DFT results

orthorhombic Hg₄Te₃Se [Pmn2₁], p-type carriers by HSE06 with spin–orbit coupling -> Seebeck coefficient at 300 K (doping 1e+18 per cm³) -20 μV/K, Seebeck coefficient at 300 K (doping 1e+19 per cm³) 142 μV/K, Seebeck coefficient at 300 K (doping 1e+20 per cm³) 93 μV/K, Seebeck coefficient at 300 K (doping 1e+21 per cm³) 21 μV/K
monoclinic lanthanum oxysulfate [C2/c], p-type carriers by r2SCAN with spin–orbit coupling -> Seebeck coefficient at 300 K (doping 1e+18 per cm³) 780 μV/K, Seebeck coefficient at 300 K (doping 1e+19 per cm³) 582 μV/K, Seebeck coefficient at 300 K (doping 1e+20 per cm³) 383 μV/K, Seebeck coefficient at 300 K (doping 1e+21 per cm³) 185 μV/K
orthorhombic Ta₂SrN₄ [Cmcm], electrons as charge carriers by HSE06 with spin–orbit coupling -> Seebeck coefficient at 300 K (doping 1e+18 per cm³) -402 μV/K, Seebeck coefficient at 300 K (doping 1e+19 per cm³) -212 μV/K, Seebeck coefficient at 300 K (doping 1e+20 per cm³) -68 μV/K
BaNb2V2O11 [R-3m], electrons by r2SCAN with spin–orbit coupling -> Seebeck coefficient at 300 K (doping 1e+18 per cm³) -521 μV/K, Seebeck coefficient at 300 K (doping 1e+19 per cm³) -327 μV/K, Seebeck coefficient at 300 K (doping 1e+20 per cm³) -164 μV/K, Seebeck coefficient at 300 K (doping 1e+21 per cm³) -72 μV/K